Computed values

* W3NbSi8 [P4/mmm]: GGA-PBEsol cell volume V (12 atoms) 163.3 Å³
* PdTa2S4Se2 [C2/m]: rVV10 cell volume V (Z = 2) 377.4 Å³
* HfAg [P4/nmm]: r²SCAN cell volume V (4 atoms) 76.88 Å³, volume per atom 19.22 Å³
* V8W [I4/mmm]: r²SCAN cell volume V (18 atoms) 243.9 Å³
* SrAl2Ga2 [P-3m1]: PW91 (remark: doubtful: the k-mesh, or the interpolation on it, may be too coarse) cell volume V (5 atoms) 121.8 Å³, volume per atom 24.36 Å³
* Ti4VMo3C8 [R-3m]: GGA-PBEsol cell volume V (hexagonal axes, Z = 3) 470.4 Å³, volume per atom 9.800 Å³
* Sc3MgO [Cmcm]: r²SCAN cell volume V (20 atoms) 368.8 Å³, volume per atom 18.44 Å³
* L12 YPt3 [Pm-3m]: AM05 cell volume V 66.62 Å³, number of formula units Z 1